| Crystal | Symmetry | Case | Theory | Surface energy γ [J/m^2] |
|---|---|---|---|---|
| B4ReU | Cmmm | (010) surface plane, slab thickness = 9.3 Å | SevenNet-0 (machine-learned potential) | 1.98 |